Calculated properties

r2SCAN+rVV10 run on cubic ZrMo2 (100) with a cubic YZn (100) overlayer, fit 2 finished: interface separation energy = 3.84 J/m², shortest distance across the interface = 2.51 Å, Φ(film) − Φ(substrate) = 0.402 eV
r2SCAN+rVV10 run on TiO2 (100) [P42/mnm] with a cubic CdO (100) overlayer, fit 2 finished: interface separation energy = 0.411 J/m², shortest distance across the interface = 2.62 Å, interface dipole = -0.593 eV
r2SCAN+rVV10 run on cubic Ir2P (100) with an orthorhombic ScSi (001) overlayer, fit 2 finished: interface separation energy = 5.17 J/m², shortest distance across the interface = 2.34 Å, Φ(film) − Φ(substrate) = -1.51 eV
r2SCAN+rVV10 run on Imma MgB7(011) on C2/c Nb2O5(100) finished: interface separation energy = 1.94 J/m², shortest distance across the interface = 1.45 Å, interface dipole = -0.26 eV